Simulation summary

Formula & Space group & Case & Method & Remark & Zero-phonon transition energy for electron capture by the q = 0 defect [eV] & Structural relaxation energy after a defect of charge 0 captures an electron [eV] & Average phonon energy for electron capture in charge state 0 [meV] & Lower-bound estimate of the Huang–Rhys parameter S for electron trapping in charge state 0 & Classical CC-diagram barrier to nonradiative electron trapping by a defect of charge 0 [eV] & Emission maximum assuming radiative electron capture by a center of charge 0 [eV] \\
\hline
WCoLa₃O₆S₃ & P6₃/m & Mg_La center & r2SCAN with HSE06 band edges & further charges may be stable & 1.38 & 0.40 & 36 & 11.3 & 0.59 & 0.98 \\